Computed values

According to r²SCAN, B2Ir3Na (P6/mmm) has a principal EFG component V_zz at the Na site of 1.25 ×10²¹ V/m², a sodium electric field gradient (EFG) asymmetry parameter of 0.00, a magnitude of e²qQ/h at the Na site of 3.14 MHz, a max. NQR freq. (Na) of 1.57 MHz and a boron electric field gradient (EFG) asymmetry parameter of 0.00.

At the r²SCAN level, La2Zn15In2 (R-3m) shows a principal EFG component V_zz at the In site of -7.80 ×10²¹ V/m², an indium electric field gradient (EFG) asymmetry parameter of 0.00, a magnitude of e²qQ/h at the In site of 146 MHz and a max. NQR freq. (In) of 24.3 MHz.

At the r²SCAN level, Ga2Mg3PtY3 (P-62m) shows a principal EFG component V_zz at the Y site of -3.92 ×10²¹ V/m², an yttrium electric field gradient (EFG) asymmetry parameter of 0.49, a principal EFG component V_zz at the Mg site of 0.41 ×10²¹ V/m², a magnesium electric field gradient (EFG) asymmetry parameter of 0.01, a magnitude of e²qQ/h at the Mg site of 1.96 MHz and a max. NQR freq. (Mg) of 0.588 MHz.

According to r2SCAN+rVV10, BaCuSTe2Y (Cmcm) has a principal EFG component V_zz at the Ba site of 2.32 ×10²¹ V/m², a barium electric field gradient (EFG) asymmetry parameter of 0.16, a magnitude of e²qQ/h at the Ba site of 13.2 MHz, a max. NQR freq. (Ba) of 6.64 MHz, a principal EFG component V_zz at the Y site of -1.22 ×10²¹ V/m² and an yttrium electric field gradient (EFG) asymmetry parameter of 0.50.